Within DFT-PBEsol, Y2TiAlC in #123 (remark: doubtful: the cell and its end members may not have kept one structure) is found to have an energy of mixing from Y3AlC and Ti3AlC in the Pm-3m structure of 92.47 meV/atom.